DFT results

Ta6PdPt (Pm-3) / PBEsol+DMFT / coefficient of the T-linear term in the electronic heat capacity: 16.520 mJ/(mol K²)
Ni2BC (Pm) / PBEsol+DMFT / coefficient of the T-linear term in the electronic heat capacity: 5.812 mJ/(mol K²)